GaZrS$_3$ [P3m1, No. 156], temperature: 300, mass of: Ga, mass: 116.6 by Boltzmann equation in r2SCAN+rVV10, with Ga's mass set to 116.6 -> mean lattice thermal conductivity at 300 K by the Boltzmann equation in r2SCAN, with one element's mass changed 11.39 W/(m K), lattice thermal conductivity in its best direction at 300 K by the Boltzmann equation in r2SCAN, with one element's mass changed 16.67 W/(m K), lattice thermal conductivity in its worst direction at 300 K by the Boltzmann equation in r2SCAN, with one element's mass changed 0.84 W/(m K), ratio of the best direction's lattice thermal conductivity to the worst's at 300 K by the Boltzmann equation in r2SCAN, with one element's mass changed 19.85, mean lattice thermal conductivity with one isotope of each element at 300 K by the Boltzmann equation in r2SCAN, with one element's mass changed 11.93 W/(m K), mean width of the phonons, as a share of their frequency, at 300 K by the Boltzmann equation in r2SCAN, with one element's mass changed 2.4 %
phenakite-type lithium selenate, temperature: 300, mass of: Se, mass: 21.0 by Boltzmann equation in r2SCAN, with Se's mass set to 21 -> mean lattice thermal conductivity at 300 K by the Boltzmann equation in r2SCAN, with one element's mass changed 4.12 W/(m K), lattice thermal conductivity in its best direction at 300 K by the Boltzmann equation in r2SCAN, with one element's mass changed 5.51 W/(m K), lattice thermal conductivity in its worst direction at 300 K by the Boltzmann equation in r2SCAN, with one element's mass changed 3.42 W/(m K), ratio of the best direction's lattice thermal conductivity to the worst's at 300 K by the Boltzmann equation in r2SCAN, with one element's mass changed 1.61, mean lattice thermal conductivity with one isotope of each element at 300 K by the Boltzmann equation in r2SCAN, with one element's mass changed 4.14 W/(m K), mean width of the phonons, as a share of their frequency, at 300 K by the Boltzmann equation in r2SCAN, with one element's mass changed 2.0 %